DFT results

We ran r2SCAN on RuRhAl2 (space group P4/mmm) and found that its E_f is -1.0 eV per atom.

We ran r²SCAN+rVV10 on the cesium lithium bromide CsLi₂Br₃ (space group Pbcn) and found that its E_f is -1.8 eV per atom.

We ran MACE-MPA-0 (machine-learned potential) on RbGeH₂ (space group C2) and found that its E_f is -0.2 eV per atom.

We ran HSE06 on the yttrium silicide YSi₃ (space group Cmcm) and found that its E_f is -0.4 eV per atom.